Calculated properties

1. Ag2CdSnS4 in I-42m, no. 121: TM conventional cell volume 387.6 Å³, number of atoms in the cell 16
2. Ir2CuZn5 in I4/mmm, no. 139: r²SCAN+rVV10 unit-cell volume (16 atoms) 210.1 Å³